Calculated properties

Formula, Space group, Case, Functional, Volume per atom [Å³/atom]
Rb2AcLaSe4, P2/m, -, r²SCAN, 35.5
Nb2CuZn2Al, C2/m, -, PBEsol, 14.3
Ta3ZrW2, P4/mmm, +2% axial strain in the [001] direction, EAM (force field), 17.8
ordered ScSe0.8S0.2, I4/m, -, PBEsol, 19.2